Calculated properties

With r²SCAN+U, we obtain for MgMnV(PO4)2F2 (P1) an average Bader volume of Mg of 5.0 Å^3, an average Bader volume of Mn of 8.0 Å^3, an average Bader volume of V of 7.8 Å^3, an average Bader volume of P of 2.8 Å^3, an average Bader volume of O of 15.3 Å^3 and an average Bader volume of F of 13.8 Å^3.

With r²SCAN with HSE06 band edges, we obtain for Ti3Be on amorphous ZrO2 (remark: a learned potential made the glass; doubtful) a hole injection barrier of 4.14 eV.